Sr3Ir2Ga2 [Pbcm, #57] by r²SCAN => plasma frequency 1.83 eV, rms Fermi velocity 2.93 ×10⁵ m/s, resistivity times mean free path 46.2 ×10⁻¹⁶ Ω m², lowest plasma frequency 1.61 eV, highest plasma frequency 2.16 eV, resistivity times mean free path along best axis 34.6 ×10⁻¹⁶ Ω m²
ordered Na0.25Li1.75ZnSeS [P3m1, #156] by r²SCAN => density 3.52 g/cm³, energy above competing phases 21 meV/atom, cohesive energy 3.21 eV/atom